First-principles data

crystal	space group	system	method	theoretical VBM–CBM gap [eV]
C12H10Cl2HgN2O4	P-1	at 0.5 GPa	HSE06+D3(BJ)	3.33
CaSn(CO3)2	P21/c, monoclinic	-	r2SCAN meta-GGA	4.45